orthorhombic ZnEu2BaO5 (Pnma, No. 62) by r2SCAN meta-GGA → volume of the conventional unit cell 520.9 Å³, number of atoms in the cell 36, volume per atom 14.47 Å³
triclinic As4TeO7 (P-1, No. 2) by r2SCAN+D3(BJ) → conventional cell volume 424.7 Å³, number of formula units Z 2, volume per atom 17.70 Å³
tetragonal SnZnAu2S4 (I-4, No. 82) by SevenNet-0 (machine-learned potential) → volume of the conventional unit cell 385.3 Å³, number of formula units Z 2, volume per atom 24.08 Å³
RbGaCuAs2 (P-4m2) by PET-MAD-S 1.6 (machine-learned potential) → unit cell volume (Z = 1) 132.4 Å³
tetragonal AZTS (I-4, No. 82) by LC-ωPBE → cell volume (16 atoms) 358.6 Å³, volume per atom 22.41 Å³
tetragonal Cu2HoSi2 (I4/mmm, No. 139) by r2SCAN meta-GGA → conventional cell volume (10 atoms) 153.9 Å³, volume per atom 15.39 Å³
tetragonal Ni2CoSi6 (I4/mmm, No. 139) by SevenNet-l3i5 (machine-learned potential) → unit-cell volume 235.8 Å³, number of formula units Z 2
SrAu5 (P6/mmm) by PET-OMAD-S (machine-learned potential) → conventional cell volume 123.8 Å³, number of atoms in the cell 6
rhombohedral Ti2ZrHf2N5 (R3m, No. 160) by DFT-LDA → cell volume V (hexagonal axes) 312.8 Å³, number of atoms in the cell 30, volume per atom 10.43 Å³
orthorhombic In4P3Sb (Amm2, No. 38) by LC-ωPBE → cell volume 422.5 Å³, number of atoms in the cell 16, volume per atom 26.41 Å³
orthorhombic AlNi4 (Imma, No. 74) by GGA-PBEsol → unit cell volume 218.4 Å³, number of atoms in the cell 20
tetragonal aluminium oxide (P-4m2, No. 115) by r2SCAN meta-GGA → volume of the conventional unit cell (Z = 1) 50.72 Å³
Co3Ni2Si10 (Immm) by GFN1-xTB (tight binding) → conventional cell volume (30 atoms) 421.4 Å³
monoclinic Ir3O7 (C2/c, No. 15) by r2SCAN meta-GGA → volume of the conventional unit cell 423.2 Å³, number of formula units Z 4
triclinic MnC6O6N2H6S2F6 (P-1, No. 2) by r2SCAN+U+rVV10 → unit cell volume 337.9 Å³, number of formula units Z 1
Ag4BrCl3 (Pm-3m) by GGA-PBEsol → cell volume 167.7 Å³, number of atoms in the cell 8
Hf3ZrO8 (P-42m) by HSE06 hybrid DFT → cell volume 131.6 Å³, number of formula units Z 1, volume per atom 10.97 Å³
tetragonal Zr4Sb2O (I4/mmm, No. 139) by r2SCAN meta-GGA → unit cell volume (14 atoms) 282.9 Å³
trigonal In3As2Sb (P3m1, No. 156) by GGA-PBEsol → volume of the conventional unit cell 364.0 Å³, number of atoms in the cell 12
monoclinic OsSbTe (P21/c, No. 14) by GGA-PBEsol → unit cell volume (12 atoms) 264.7 Å³
cubic SrBaCs2F6 (Fm-3m, No. 225) by MS1 → cell volume 969.1 Å³, number of formula units Z 4
orthorhombic GaRb2O2F (Pna21, No. 33) by r2SCAN meta-GGA → volume of the unit cell 472.3 Å³, number of atoms in the cell 24
trigonal Ac3Pm2AsS3 (P3m1, No. 156) by r2SCAN+rVV10 → volume of the unit cell 264.2 Å³, number of atoms in the cell 9, volume per atom 29.36 Å³
trigonal CuAu5 (P-3m1, No. 164) by r2SCAN+SOC → volume of the unit cell (6 atoms) 99.18 Å³